Po3TeCl4 in Cm; r2SCAN+D3(BJ)-ATM; unit cell volume (Z = 2) 499.8 Å³
intermetallic TmNi3Ga2 in P6/mmm; r²SCAN; unit cell volume 258.7 Å³; number of formula units Z 3; volume per atom 14.37 Å³
intermetallic PtCu3 in Pmm2; OFR2; unit cell volume (4 atoms) 49.96 Å³
Ag2HCl in R-3m; r²SCAN; unit cell volume (hexagonal axes, 12 atoms) 184.4 Å³
tin dioxide (SnO2) in I41/amd; HSE06; unit cell volume (12 atoms) 341.4 Å³
PdCu4 in P42/m; EAM (force field); unit cell volume 250.5 Å³; number of atoms in the cell 20
ZrSiO4 in Cmmm; PBEsol; unit cell volume (12 atoms) 123.6 Å³; volume per atom 10.30 Å³
intermetallic PtBi4 in C2/c; r2SCAN+rVV10; unit cell volume 611.6 Å³; number of atoms in the cell 20
BeGaBS4 in P1; HSEsol; unit cell volume 147.2 Å³; number of formula units Z 1
CsKFe2Br8 in P-1; r2SCAN+U+rVV10; unit cell volume 444.7 Å³; number of formula units Z 1; volume per atom 37.06 Å³
Al3GaP4 in P-43m; r²SCAN; unit cell volume 163.6 Å³; number of formula units Z 1
CsGdCdSe3 (cesium gadolinium cadmium selenide) in Cmcm; revPBE; unit cell volume 845.3 Å³; number of atoms in the cell 24
Sr3FeTiO7 (strontium iron titanium oxide) in I4mm; r²SCAN; unit cell volume 302.4 Å³; number of atoms in the cell 24; volume per atom 12.60 Å³
BaS6 (barium sulfide) in C2/c; r²SCAN; unit cell volume 777.6 Å³; number of formula units Z 4; volume per atom 27.77 Å³
Co4Pt5Zn in P4/mmm; LDA; unit cell volume (10 atoms) 128.1 Å³
Ca2CuFeO3S in P4/nmm; PBEsol; unit cell volume 207.4 Å³; number of formula units Z 2; volume per atom 12.96 Å³
Mg6NiO8 (magnesium nickel oxide) in Fm-3m; r2SCAN+U; unit cell volume 577.2 Å³; number of atoms in the cell 60
OsSb4 (osmium antimonide) in C2221; PET-OMat-S (machine-learned potential); unit cell volume (20 atoms) 525.5 Å³
Ni4AgSe8 (nickel silver selenide) in F-43m; HSE06 (remark: doubtful: the cells may be in different spin or electronic states, so their differences needn't come from the stated change); unit cell volume 1050 Å³; number of atoms in the cell 52; volume per atom 20.18 Å³
CaAg2SeTe in P3m1; PET-OMAD-S (machine-learned potential); unit cell volume (5 atoms) 121.4 Å³
CsKNpCl6 in P-31c; r2SCAN+rVV10; unit cell volume (Z = 2) 610.6 Å³
intermetallic Zr3Bi in Cmcm; r²SCAN; unit cell volume (Z = 4) 382.7 Å³
GaAl3AsSb3 in P3m1; PBEsol+D3(BJ); unit cell volume 213.6 Å³; number of atoms in the cell 8; volume per atom 26.70 Å³
Ti2Ir2Co2CdGa in P-4m2; PBEsol; unit cell volume 109.8 Å³; number of atoms in the cell 8